Calculated properties

formula	space group	measured	theory	result
Ba2ZnSe3	Pnma	-	DFT-r2SCAN	elastic shear modulus 23 GPa; tensile modulus 57 GPa
BCoPd5Si	Pmc21	-	DFT-r2SCAN	elastic shear modulus 47 GPa; tensile modulus 130 GPa
CdHfIn2N4	I-42m	-	DFT-r2SCAN	elastic shear modulus 48 GPa; tensile modulus 130 GPa
AlB2-type NbB2	P6/mmm	Young's modulus 637.43 GPa (293 K), density 6.8 g/cm³ (hexagonal, 298 K)	DFT-r2SCAN	elastic shear modulus 210 GPa; tensile modulus 510 GPa; Poisson's ratio 0.21; ρ_calc 6.87 g/cc; bulk modulus 296 GPa; universal anisotropy 0.27
Ga2CrS4	P-1	Ga2CrS4 (spinel, Fd-3m): density 4.31 g/cm³ (X-ray density)	r2SCAN+rVV10	elastic shear modulus 23.3 GPa; tensile modulus 58.9 GPa; Poisson's ratio 0.26; ρ_calc 3.77 g/cc; bulk modulus 37.8 GPa; universal anisotropy 1.6
As2FeZr	P4/nmm	-	DFT-r2SCAN	elastic shear modulus 56.0 GPa; tensile modulus 146 GPa; Poisson's ratio 0.30; ρ_calc 7.30 g/cc; bulk modulus 124 GPa; universal anisotropy 0.46
Ca3ZnGa2	P4/mmm	-	DFT-r2SCAN	elastic shear modulus 27.4 GPa; tensile modulus 67.0 GPa; Poisson's ratio 0.22; ρ_calc 3.70 g/cc; bulk modulus 40.3 GPa; universal anisotropy 1.5
Au7Ga3InO14Rh3	P-3	-	DFT-r2SCAN	elastic shear modulus 50 GPa; tensile modulus 137 GPa
CoCu2O4	Fd-3m	-	r2SCAN+U	elastic shear modulus 65 GPa; tensile modulus 175 GPa
CaSr2Zn6	P6/mmm	-	DFT-r2SCAN	elastic shear modulus 16.1 GPa; tensile modulus 42.5 GPa; Poisson's ratio 0.32; ρ_calc 4.67 g/cc; bulk modulus 37.4 GPa; universal anisotropy 0.59
GeSiTi	Cmcm	-	DFT-r2SCAN	elastic shear modulus 95 GPa; tensile modulus 227 GPa
CaMn(CO3)2	R-3	density 3.12 g/cm³ (kutnohorite)	r2SCAN+U	elastic shear modulus 38.7 GPa; tensile modulus 102 GPa; Poisson's ratio 0.32; ρ_calc 3.18 g/cc; bulk modulus 91.4 GPa; universal anisotropy 1.5